{"compound": "Al1 Pt2", "space_group": "No. 139", "method": "MACE-MPA-0 (machine-learned potential)", "unit cell volume (6 atoms) [Å³]": 89.28}
{"compound": "B3 beryllium monosulfide", "method": "PBE", "unit cell volume (8 atoms) [Å³]": 115.9}
{"compound": "La2MgTiO6", "space_group": "P21/c", "method": "HSE06", "unit cell volume [Å³]": 243.0, "number of atoms in the cell": 20}
{"compound": "CsV2HSe2", "space_group": "P4/mmm", "method": "r2SCAN+rVV10", "unit cell volume (6 atoms) [Å³]": 124.7, "volume per atom [Å³]": 20.79}
{"compound": "Hf1 P6 Y4 Zr1", "space_group": "No. 65", "method": "HISS+SOC", "unit cell volume [Å³]": 499.2, "number of formula units Z": 2, "volume per atom [Å³]": 20.80}
{"compound": "Al4 Ge1 Ni1 O9", "space_group": "No. 9", "method": "r2SCAN+U", "unit cell volume [Å³]": 531.0, "number of formula units Z": 4}
{"compound": "Al1 In2 O6 V1", "space_group": "No. 187", "method": "r2SCAN", "unit cell volume (Z = 1) [Å³]": 113.1}
{"compound": "Mg2 Na1 Rb1 Sb2", "space_group": "No. 99", "method": "TPSS", "unit cell volume [Å³]": 196.9, "number of formula units Z": 1, "volume per atom [Å³]": 32.82}
{"compound": "yttrium disilicide", "space_group": "No. 191", "method": "PET-OMAD-S (machine-learned potential)", "unit cell volume (3 atoms) [Å³]": 55.80}
{"compound": "Lu1 O5 Sc1 Si1", "space_group": "No. 15", "method": "r2SCAN", "unit cell volume (64 atoms) [Å³]": 777.0, "volume per atom [Å³]": 12.14}
{"compound": "Cd2 Hg1 S1 Te2", "space_group": "No. 44", "method": "r2SCAN", "unit cell volume [Å³]": 382.4, "number of atoms in the cell": 12, "volume per atom [Å³]": 31.86}
{"compound": "Cu2 Ir1 Rh1 Zn4", "space_group": "No. 123", "method": "r2SCAN", "unit cell volume [Å³]": 104.0, "number of formula units Z": 1}